Simulation summary

[r²SCAN+U] MnSmTeO6 (space group #9) (remark: 4f levels left out): energy above the hull (EAH) = 0.0 meV/atom, density = 6.13 g/cm3, net moment of the non-4f electrons = 4 μB per formula unit, E_form (SOC) = -2.249 eV/atom
[r2SCAN meta-GGA] AgCd3Ba2Ge4 (space group #21): formation energy from the elements = -0.43 eV/atom
[r²SCAN+rVV10] SnCuMg2(3 1 1) surface (space group #216): surface energy σ = 0.12 J/m2
[r²SCAN+U] CuLaF5 (space group #15): Bader partial charge averaged over La sites = 2.39 e, Bader partial charge averaged over Cu sites = 1.47 e, Bader partial charge averaged over F sites = -0.77 e
[HSE06 hybrid DFT] rock-salt ZnSe, (001) in-plane biaxial strain of +3%: minimum optical phonon frequency ω_min at the Γ point (imaginary modes negative) = -91.51 1/cm
[r²SCAN+U] MnF3 (space group #15): spontaneous magnetization = 0.92 T
[r²SCAN+U+rVV10] CsBiFeCl6 (space group C2): Weiss constant θ = -0.76 K
[HSE06 hybrid DFT] Na3BSe3 (space group #176): volume per atom = 26.4 Å³ per atom